Q: What does r²SCAN give for a dilute Ca solute in SrAu2Si2 in I4/mmm (remark: it replaces Sr; with a chemical potential of -1.89 eV for the replaced atom)?
A: The solution energy relative to the elemental solute is -1.79 eV.

Q: What does r²SCAN give for a dilute Ba impurity in full-Heusler AlCo2Fe (remark: it replaces Al; with a chemical potential of -1.12 eV for the replaced atom)?
A: The solution energy relative to the elemental solute is 5.80 eV.

Task: estimate the r²SCAN result for a dilute Ga solute in B2 RuAl in Pm-3m (remark: it replaces Al; with a chemical potential of -1.42 eV for the replaced atom).
Answer: solution energy relative to the elemental solute -0.70 eV

Q: What does r²SCAN give for a dilute Ga impurity in tungsten silicide W5Si3 in I4/mcm, tetragonal (remark: it replaces Si; with a chemical potential of -0.47 eV for the replaced atom)?
A: The solution energy relative to the elemental solute is 0.15 eV.

Q: What does r²SCAN give for a dilute Zn impurity in CaAuIn2 intermetallic in Cmcm, orthorhombic (remark: it replaces In; with a chemical potential of -0.26 eV for the replaced atom)?
A: The solution energy relative to the elemental solute is 0.07 eV.

Task: estimate the r²SCAN result for a dilute Cu solute in L12 Pt3Ag in Pm-3m (remark: it replaces Ag; with a chemical potential of -0.16 eV for the replaced atom).
Answer: solution energy relative to the elemental solute -0.64 eV